Mo7Ta in P4/mmm; PET-OMat-S (machine-learned potential); cell volume V (Z = 1) 128.4 Å³; volume per atom 16.05 Å³
Pt3Pd3Co2 in Fmmm; EAM (force field) (remark: not the ground state); cell volume V 443.2 Å³; number of atoms in the cell 32
Bi3Ga4As in P-43m; r2SCAN+rVV10; volume of the unit cell 232.5 Å³; number of formula units Z 1
Pt2PbSrF12 in R-3m; GGA-PBEsol; conventional cell volume (hexagonal axes, Z = 3) 641.6 Å³
InAu2Ti in P4/mmm; r²SCAN; unit cell volume (Z = 1) 73.61 Å³
N2S3Cl in P-1; r2SCAN+D4; cell volume (Z = 2) 229.6 Å³
Cu2RuY3 in P4/mmm; r²SCAN; unit cell volume 122.4 Å³; number of atoms in the cell 6; volume per atom 20.40 Å³
B5C36N5 in Cm; r²SCAN; volume of the conventional unit cell (Z = 2) 846.4 Å³